Calculated properties

- Ag6 Ca2 Sn1 (C2/m): r²SCAN volume per atom 21.7 Å3/atom
- Al2 As3 In1 (Cc): r²SCAN net spin moment 0.00 μB/atom
- CdO (cadmium monoxide) (R3m): r2SCAN with spin–orbit coupling (remark: The undoped crystal's own electrons and holes change the coefficient by 10 μV/K or more up to 10¹⁹ per cm³ at 300 K, up to 10²⁰ at 600 K and up to 10²⁰ at 900 K, and the second set's often at heavier doping and lower temperature too. Those values, of which some even have their sign reversed, hang on the gap, and on giving electrons and holes the same relaxation time. r2SCAN usually makes a gap too narrow. HSE06 gives these bands a gap of 1.05 eV) undoped a-axis Seebeck coefficient at 300 K -155 uV/K, undoped a-axis Seebeck coefficient at 600 K -106 uV/K, undoped a-axis Seebeck coefficient at 900 K -91 uV/K, c-axis Seebeck coefficient α_c (undoped, T = 900 K) -113 uV/K
- Cu1 In1 Pr1 (P-62m): r²SCAN ε″ (interband, 3 eV) 17, ε″ (interband, 5 eV) 7.2
- Ba10 Ge7 O3 (P-6m2): r²SCAN modulus of elasticity in shear 23.1 GPa, modulus of elasticity in tension 58.0 GPa, Poisson's ratio 0.25, ρ 5.21 g/cc, bulk modulus under hydrostatic loading 38.6 GPa, A_U 0.13
- O8 W3 (Pbam), neutral W vacancy defect (Vac_W), 4g position, fractional coordinates 0.21, 0.41, 0, W-rich chemical potential: r2SCAN+U formation energy before relaxation 11.49 eV, ΔM_tot 0.6 Bohr magnetons
- Ba2 Br2 Mg1 S2 (I4/mmm), biaxial ε_∥ = +1%, (100) plane: r²SCAN lowest Γ-point phonon frequency excluding acoustic modes (imaginary reported as negative) 50.82 cm⁻¹, mean clamped-ion dielectric constant 3.926, long-wavelength refractive index n_∞ averaged over polarisation directions 1.981
- Cd2 O6 Sb1 Tl3 (C2/m), Sb-121 Moessbauer spectrometry: r²SCAN isomer shift at Sb nuclei (InSb standard) 7.14 mm/s, Mössbauer quadrupole coupling of antimony -2.01 mm/s, zz component of the Sb electric-field-gradient tensor in its principal axis system 4.57 ×10²¹ V/m², Sb-site field-gradient asymmetry parameter 0.54